First-principles data

crystal  symmetry  functional  result
Pb6SSe3Te2  C2/m, #12  r2SCAN  unit cell volume (Z = 2) 738.7 Å³
EuCu3Fe4O12  Im-3  r²SCAN+U  unit cell volume 403.2 Å³; number of formula units Z 2; volume per atom 10.08 Å³
CaNi5  P6/mmm, #191  r2SCAN  unit cell volume (6 atoms) 80.34 Å³
In2SbS2  P-3m1  r²SCAN+rVV10  unit cell volume 284.5 Å³; number of formula units Z 2
Tl4Ru2OCl10  I4/mmm  r²SCAN+rVV10  unit cell volume 860.2 Å³; number of formula units Z 2
PdAuCu3In  P3m1, #156  PET-OMat-S (machine-learned potential)  unit cell volume 89.87 Å³; number of atoms in the cell 6; volume per atom 14.98 Å³
Nb15V  Cmmm, #65  r2SCAN  unit cell volume 566.4 Å³; number of atoms in the cell 32
MnCo2As  Fm-3m  r2SCAN  unit cell volume 188.5 Å³; number of atoms in the cell 16